Simulation summary

PBEsol predicts that Zn4Ga in No. 12 has a cell volume (10 atoms) of 148.7 Å³. MACE-MPA-0 (machine-learned potential) predicts that Cs2BrI in No. 123 has a unit cell volume of 185.4 Å³ and a number of formula units Z of 1.